formula	symmetry	functional	result	expt.
MnTe	P-3m1	r²SCAN+rVV10	density 5.06 g/cm³; energy above competing phases 25 meV/atom; cohesive energy 3.53 eV/atom	MnTe (P63/mmc): cohesive energy 585 kJ/mol (heats of formation); MnTe (hexagonal, P63/mmc): density 6 g/cm³ (298 K)
KNaIn2Po4	P4/mcc	r²SCAN+rVV10	bulk modulus 22 GPa	-
orthorhombic TlBiSnS4	Pmma	r2SCAN	net moment 0.0 μB/atom	-
cubic Mn3GeC	Pm-3m	r2SCAN	shear modulus 62.1 GPa; Young's modulus 154 GPa	-